Simulation summary

TaW4Mo4 (I4/mmm) was studied in SevenNet-0 (machine-learned potential), where its lowest zone-center optical phonon frequency (negative if imaginary) equals 69.25 1/cm.
SnAlCuS4 (I-4) (using the CuAlSnSe4 cell parameters) was studied in MACE-MPA-0 (machine-learned potential), where its lowest zone-center optical phonon frequency (negative if imaginary) equals 70.57 1/cm.
Within DFT (r2SCAN), Mg3Zn2S5 (I-4m2) (remark: doubtful: two programs disagree under PBEsol) is found to have a lowest zone-center optical phonon frequency (negative if imaginary) of 61.98 1/cm and an optical birefringence (extraordinary minus ordinary) of -0.031.
Within DFT (r2SCAN), Al4CuAg (P4/mcc) is found to have a lowest zone-center optical phonon frequency (negative if imaginary) of 60.36 1/cm.
Within DFT-PBEsol, Lu2BaAs2 (I4/mmm) is found to have a lowest zone-center optical phonon frequency (negative if imaginary) of 50.41 1/cm, a phonon-limited in-plane resistivity ρ_ab at 300 K of 66.19 uOhm cm, a phonon-induced electrical resistivity in the c direction at 300 K of 56.67 uOhm cm, an e-ph coupling constant of 0.460 and a 300 K electron mean free path of 3.466 nm.
Within MACE-MPA-0 (machine-learned potential), NbTaW4CN5 (Pm) is found to have a lowest zone-center optical phonon frequency (negative if imaginary) of 89.82 1/cm.
Zn5SeTe4 (R3m) was studied in PET-OMat-S (machine-learned potential), where its lowest zone-center optical phonon frequency (negative if imaginary) equals 28.03 1/cm, its average lattice thermal conductivity at 300 K equals 7.505 W/m·K, its lattice thermal conductivity perpendicular to the c axis at 300 K equals 7.914 W/m·K and its isotropic average of the lattice thermal conductivity tensor at 300 K in the absence of isotopic disorder equals 7.700 W/m·K.
Ti2Se (P63/mmc) (using the Ti2Te cell parameters) was studied in DFT-PBEsol, where its lowest zone-center optical phonon frequency (negative if imaginary) equals 82.74 1/cm.